Task: estimate the r²SCAN result for CsRb₂Cu₂Cl₆ [C2/m, No. 12].
Answer: T_C 12 K, mean-field ordering temperature 50 K, paramagnetic Curie temperature θ_p 50 K and magnon bandwidth W 107 meV